Calculated properties

Q: What does r2SCAN+SOC give for the (110) surface of RuPdAs [F-43m] (10.1 Å film)?
A: The work function is 4.68 eV.

Task: estimate the r2SCAN with HSE06 band edges result for P vacancy in CdP2 [I4122] (in the growth that favours it most) (remark: further charges may be stable).
Answer: defect formation energy at the valence band maximum (q = +1) 0.73 eV and defect formation energy at the valence band maximum (q = -1) 3.26 eV

Q: What does r2SCAN+rVV10 give for As(0001) [R3̄m] on Ti₅Te₄(100) [I4/m]?
A: The work of interfacial separation is 0.30 J/m2, the minimum distance across the interface d_min is 2.50 Å and the contact potential is 0.85 eV.

Q: What does r²SCAN give for InP₄N₇ [Pmn2₁] (temp. 600 K)?
A: The cubic anharmonic force as a percentage of the harmonic force at classical thermal displacements is 16, the 4ph percentage of the scattering rate of heat-carrying modes is 15 and the percentage of lattice thermal conductivity from wave-like tunnelling is 17.

Task: estimate the r²SCAN result for CaAu [Cmcm].
Answer: F_vib(50 K) 19 meV per atom, F_vib(100 K) 12 meV per atom, F_vib(200 K) -17 meV per atom, F_vib(298 K) -58 meV per atom, F_vib(600 K) -227 meV per atom and F_vib(1000 K) -511 meV per atom

Task: estimate the HSE06 result for Cu₅Co [Cmmm] (remark: without LO-TO splitting).
Answer: top zone-centre optical mode 243 1/cm

Q: What does vdW-DF3-opt2 give for Hf substituting for La in GaAgLa₄ [P4/mcc] (substitution level 1/16)?
A: The electronic DOS in a window of about ±0.4 eV centered on the Fermi energy is 1.274 states/eV per atom.

Q: What does r²SCAN give for Os₂TbSi₂ [I4/mmm]?
A: The bulk modulus K is 177 GPa.

Q: What does r2SCAN+rVV10 shifted to the HSE06 gap give for MoRbCsSe₄ [P2₁/m]?
A: The calculated onset–gap separation (E_onset − E_gap) is 0.08 eV, the threshold energy for direct absorption of 10 per micrometer is 2.20 eV, the α at 589 nm (direct transitions only) is 5.0 per μm and the theoretical maximum power conversion efficiency of a 0.5 μm thick solar cell from direct absorption is 22.5 %.

Q: What does PET-OMat-S (machine-learned potential) give for an InMg₂Ba₆(100) slab [Fmmm] (film thickness 12.1 Å)?
A: The surface energy γ is 0.27 J/m2.

Task: estimate the r²SCAN result for OsSbS [P2₁/c].
Answer: mean atomic volume 18.7 Å³ per atom

Q: What does TM give for TaNb2VN4 [Pmm2]?
A: The electronic DOS in a window of about ±0.2 eV centered on the Fermi energy is 0.082 states/eV per atom.

Task: estimate the r²SCAN result for PdCoB₂ [P2₁/c] (remark: doubtful: it includes the strain energy of another functional's geometry).
Answer: ΔH_f -0.03 eV atom⁻¹

Task: estimate the r²SCAN result for Al₃PdRhNiHf₃ [P6̄].
Answer: hafnium 5d occupation number per atom 3.0, barycentre of the filled part of the Hf 5d band referenced to the Fermi energy -2.62 eV, nickel 3d occupation number per atom 8.9, barycentre of the filled part of the Ni 3d band referenced to the Fermi energy -2.28 eV, rhodium 4d occupation number per atom 8.2 and barycentre of the filled part of the Rh 4d band referenced to the Fermi energy -3.32 eV

Q: What does r²SCAN give for PaCa₃Na₂S₆ [C2/m]?
A: The conduction-band effective mass is 1.50 m_e.

Q: What does r2SCAN+U give for V₄Ni₂O₉ [Cc]?
A: The hole effective mass at 17° from the normal to the bc plane is 8.3 m_e, the b-axis hole effective mass is 8.5 m_e and the m_h* (17° from c) is 14 m_e.

Q: What does r²SCAN give for BaCu₂As₂O₈ [P2₁/c]?
A: The square root of the a-axis mean-square displacement of As at 298 K is 0.078 Å, the r.m.s. amplitude of vibration of arsenic parallel to the b axis at 298 K is 0.080 Å, the r.m.s. amplitude of thermal vibration of As along the c-axis at T = 298 K is 0.075 Å, the square root of the a-axis mean-square displacement of O at 298 K is 0.113 Å, the r.m.s. amplitude of vibration of oxygen parallel to the b axis at 298 K is 0.118 Å and the r.m.s. amplitude of thermal vibration of O along the c-axis at T = 298 K is 0.093 Å.

Q: What does r²SCAN give for Cu₆GeMoS₈ [P6₃mc]?
A: The electron effective mass in the ab plane is 5.9 m_e and the electron effective mass along c is 10 m_e.

Q: What does PET-MAD-S 1.6 (machine-learned potential) give for Hg₇MgSSe₇ [P3m1] (using the MgCd₇SSe₇ cell parameters)?
A: The lowest optical phonon frequency at Γ (imaginary shown as negative) is 13.28 1/cm.

Task: estimate the r2SCAN + spin-orbit coupling result for CdAg₂GeTe₂Se₂ [Fmm2] (remark: The undoped crystal's own electrons and holes change the coefficient by 10 μV/K or more up to 10¹⁹ per cm³ at 300 K, up to 10²⁰ at 600 K and up to 10²⁰ at 900 K, and the second set's often at heavier doping and lower temperature too. Those values, of which some even have their sign reversed, hang on the gap, and on giving electrons and holes the same relaxation time. r2SCAN usually makes a gap too narrow. HSE06 gives these bands a gap of 0.41 eV).
Answer: undoped conductivity σ divided by scattering time τ at 300 K 0.43 ×10¹⁸ per Ω m s, undoped conductivity σ divided by scattering time τ at 600 K 1.5 ×10¹⁸ per Ω m s and undoped conductivity σ divided by scattering time τ at 900 K 3.2 ×10¹⁸ per Ω m s

Q: What does r²SCAN give for Zn₆Pt₅Ni [P2/m]?
A: The 3d-projected local density of states at the Fermi level per eV per nickel atom is 0.47, the 5d-projected local density of states at the Fermi level per eV per platinum atom is 0.16 and the 3d-projected local density of states at the Fermi level per eV per zinc atom is 0.008.

Task: estimate the r²SCAN result for In₅CoTm [P4/mmm].
Answer: plasma frequency ω_p 4.45 eV, v_F,rms 7.15 ×10⁵ m/s, electrical resistivity times electron MFP 18.6 ×10⁻¹⁶ Ω m², smallest principal plasma frequency 3.59 eV, maximum plasma energy ħω_p 4.81 eV and ρλ along the most favorable axis 16.1 ×10⁻¹⁶ Ω m²

Q: What does r²SCAN give for monoclinic double perovskite NbSmSr₂O₆?
A: The hole effective mass at 3° from the normal to the bc plane is 5.4 m_e, the b-axis hole effective mass is 6.6 m_e and the m_h* (3° from c) is 6.8 m_e.

Q: What does PBEsol give for TiNbAlC [P-6m2]?
A: The lowest optical phonon frequency at Γ (imaginary shown as negative) is 89.72 1/cm, the phonon resistivity ρ_ph perpendicular to c at T = 300 K is 18.64 μΩ cm, the phonon resistivity ρ_ph parallel to c at T = 300 K is 37.58 μΩ cm, the λ_ep is 0.221 and the 300 K electron mean free path is 10.05 nm.
When TiNbAlC (P63/mmc) is measured, the resistivity is 78 μΩ cm (300 K).